DFT results

r2SCAN meta-GGA gives kotulskite (PdTe) (P63/mmc) (-2.4% biaxial strain in the (10-10) plane) (remark: without LO-TO splitting) a highest optical phonon frequency at Γ of 192 cm-1.
r2SCAN meta-GGA predicts that InTeS (Cmcm) (at 1.5 GPa) (remark: without LO-TO splitting) has a highest optical phonon frequency at Γ of 253 cm-1.